Computed values

Q: What does r2SCAN+rVV10 give for Bi2SnSc6Te3 [C2/m, monoclinic]?
A: The reflectivity (450 nm) is 39 %, the reflectivity (550 nm) is 39 %, the reflectivity (633 nm) is 40 % and the reflectivity (650 nm) is 40 %.

Q: What does r2SCAN give for a substitutional Mg impurity at the Ca site (12-fold site) in Zn2Au2Ca3Sb4 [P-3m1, trigonal] (on 1 of 9 sublattice sites)?
A: The a is 4.576 Å, the c-axis lattice parameter is 15.50 Å, the average nearest-neighbor distance at the 12-coordinate dopant site is 3.374 Å and the relative change in volume per atom is -0.804 %.

Task: estimate the r2SCAN result for InYAgNaI6 [R3, rhombohedral] ((0001) biaxial strain, ε = +1%) (remark: without LO-TO splitting).
Answer: ω_max(Γ) 155 cm^-1

Task: estimate the r2SCAN+D4 result for TeO2 [P212121] (remark: with a line 75% as strong at 423 cm⁻¹).
Answer: frequency of the most intense Raman mode above 50 cm⁻¹ 676 cm^-1

Q: What does r2SCAN+U give for Mn4MgCuO8 [P1, triclinic]?
A: The spin splitting between the valence band edges is 0.06 eV and the E_CBM(opposite spin) − E_CBM is 0.78 eV.

Task: estimate the r2SCAN result for the (010) surface of La2Ni2In [Pbam] (ending in La over Ni).
Answer: surface energy per unit area 1.1 J/m^2

Task: estimate the r2SCAN result for Ti2Fe2Co2InAl [P-4m2].
Answer: reflectivity (450 nm) 54 %, reflectivity (550 nm) 49 %, reflectivity (633 nm) 45 % and reflectivity (650 nm) 44 %

Task: estimate the r2SCAN result for Li2B10H10 [P6_422, hexagonal].
Answer: E above hull 63 meV per atom, atomization energy per atom 4.31 eV/atom and crystal density 1.05 g/cc

Q: What does PBEsol give for AgCuGeS2Te [Cm, monoclinic] ((010) biaxial strain, ε = -1.5%)?
A: The lowest zone-center optical phonon frequency (negative if imaginary) is 40.38 cm^-1.

Task: estimate the HSE06+D3(BJ) result for BaBi2O4 [C2/m].
Answer: theoretical minimum direct band gap 3.705 eV

Q: What does r2SCAN with HSE06 band edges give for a substitutional O impurity at the N site in ordered Ga0.125Al0.875N [Cm, monoclinic] (Wyckoff 4b, (x, y, z) = (0.15, 0.25, 0.17))?
A: The unpaired electron count at charge +1 is 0.00, the unpaired electron count at charge 0 is 1 and the unpaired electron count at charge -1 is 0.00.

Task: estimate the r2SCAN result for HoPS [Pnma].
Answer: electron Fröhlich parameter αe 0.508, conduction-band polaron binding energy 15 meV and effective LO phonon energy ħω_LO 29 meV

Q: What does HSE06 + spin-orbit coupling give for electrons in the conduction band of AgBO2 [C2/c, monoclinic]?
A: The S at carrier concentration 1e+18 cm⁻³ and T = 900 K is -621 μV K⁻¹, the S at carrier concentration 1e+19 cm⁻³ and T = 900 K is -423 μV K⁻¹, the S at carrier concentration 1e+20 cm⁻³ and T = 900 K is -232 μV K⁻¹ and the S at carrier concentration 1e+21 cm⁻³ and T = 900 K is -82 μV K⁻¹.

Task: estimate the PBEsol result for Sb3Te4 [P6_3/m, hexagonal].
Answer: volume 32 Å³/atom

Q: What does r2SCAN give for CuPdCo8Ni [Cm]?
A: The DOS near EF (about ±0.4 eV) is 0.787 states/eV per atom, the spin polarisation near the Fermi level is -66.47 %, the largest on-site spin moment is 2.027 μ_B and the E_mix (ref. Pd2Co8Ni and Cu2Co8Ni, both C2/m) is -2.057 meV per atom.

Task: estimate the r2SCAN result for In4CuSr [Cmcm, orthorhombic].
Answer: incompressibility 50 GPa

Task: estimate the r2SCAN+SOC result for a neutral vacancy on the Sn sublattice (4-fold site) in Sn3Ir4La2Ge [P-4m2, tetragonal] (periodic cell with 30 atoms).
Answer: DOS near EF (about ±0.4 eV) 0.505 states/eV per atom

Q: What does r2SCAN give for CuY6S5 [C2/m, monoclinic]?
A: The Drude plasma energy ħΩ_p is 2.48 eV, the vF,rms is 3.77 ×10⁵ m/s, the ρλ is 33.3 ×10⁻¹⁶ Ω m², the minimum unscreened plasma frequency is 2.23 eV, the maximum plasma frequency is 2.69 eV and the resistivity–mean free path product along the best axis is 28.1 ×10⁻¹⁶ Ω m².

Q: What does r2SCAN+rVV10 give for AgBa4Te3 [Pmmm, orthorhombic]?
A: The Im ε_inter at ħω = 0.5 eV is 3.2, the Im ε_inter at ħω = 0.75 eV is 3.0, the Im ε_inter at ħω = 1 eV is 1.7, the Im ε_inter at ħω = 1.25 eV is 1.1, the Im ε_inter at ħω = 1.5 eV is 0.81 and the Im ε_inter at ħω = 2 eV is 0.55.

Task: estimate the r2SCAN result for Sc3Cu4Si4 [Immm].
Answer: ρλ figure of merit along the worst transport axis 52.7 ×10⁻¹⁶ Ω m²

Q: What does HSE06 give for CdSbAs [Pna2_1, orthorhombic]?
A: The theoretical lowest direct bandgap is 1.24 eV.

Task: estimate the r2SCAN result for amorphous nickel-zirconium (63 at.% Ni and 37 at.% Zr) (remark: a learned potential made the glass).
Answer: cv (harmonic, 500 K) 0.345 J/(g K) and cv (harmonic, 600 K) 0.348 J/(g K)

Task: estimate the PBEsol result for NbPd3 [P63/mmc].
Answer: DOS near EF (about ±0.4 eV) 0.555 states/eV per atom, isotropic shear modulus μ (Hill approximation) 93.10 GPa, Hill-averaged Young's modulus 245.5 GPa, single-crystal elastic constant C11 387.4 GPa, single-crystal elastic constant C12 159.6 GPa and single-crystal elastic constant C13 139.5 GPa

Task: estimate the r2SCAN result for ZnNi2FeN [P4/mmm, tetragonal].
Answer: density of states at the Fermi level 0.37 per eV per atom

Q: What does r2SCAN give for AlNbTiC [P6_3mc, hexagonal]?
A: The number of 3d electrons per titanium atom in filled states is 2.8, the occupied Ti 3d band centre relative to EF is -2.45 eV, the number of 4d electrons per niobium atom in filled states is 4.1, the occupied Nb 4d band centre relative to EF is -2.91 eV, the number of 3p electrons per aluminum atom in filled states is 2.2 and the occupied Al 3p band centre relative to EF is -2.76 eV.

Q: What does r2SCAN give for KV3O12Se2 [P6_3, hexagonal]?
A: The effective mass of holes in the a–b plane is 3.2 m₀.

Q: What does r2SCAN shifted to the HSE06 gap give for Zn2TlK2F7 [I4/mmm, tetragonal]?
A: The absorption threshold for vertical transitions at α = 1 μm⁻¹ is 5.76 eV, the theoretical offset of the absorption onset above the band gap is 0.24 eV, the absorption threshold for vertical transitions at α = 10 μm⁻¹ is 5.78 eV, the direct-transition absorption coefficient α(589 nm) is 0.00 per μm and the limiting efficiency of a 0.5-micrometre-thick solar cell based on the direct absorption spectrum is 0.0 %.

Q: What does r2SCAN give for CaNiPdAs2 [I-4m2]?
A: The unscreened Drude plasma energy is 4.58 eV, the minimum Drude plasma frequency over polarization directions is 4.16 eV, the lowest plasmon excitation energy is 14.51 eV, the solar absorptance of an opaque sample is 48 %, the daylight transmittance of a 10 nm film is 36 % and the width of the hyperbolic region is 0.00 eV.

Q: What does r2SCAN+rVV10 give for C14H10Br2CoN2S2 [P2/c]?
A: The H–C nearest-neighbor distance is 1.08 Å, the N–C nearest-neighbor distance is 1.31 Å, the C–C nearest-neighbor distance is 1.38 Å, the C–S nearest-neighbor distance is 1.71 Å, the N–Co nearest-neighbor distance is 2.00 Å and the Co–Br nearest-neighbor distance is 2.37 Å.

Task: estimate the r2SCAN result for RhYO3 [Pnma, orthorhombic].
Answer: C11 376 GPa, C12 152 GPa, C13 199 GPa, C22 309 GPa, C23 122 GPa and C33 267 GPa

Task: estimate the r2SCAN result for AgCa2Sr8 [Immm, orthorhombic].
Answer: magnetic polarization J 0.021 T and spin polarization at EF 14 %

Q: What does r2SCAN+rVV10 give for VOsTe3 [P2_1/m, monoclinic]?
A: The barrier height for layer gliding is 4.93 meV/Å^2 and the energy barrier for interlayer sliding at the more resistant gap if two exist is 4.93 meV/Å^2.